crystal	symmetry	method	mass density [g/cc]	cohesive energy E_c [eV/atom]
Rb2SrOs2O7	I4/mmm, no. 139	r²SCAN	7.30	5.02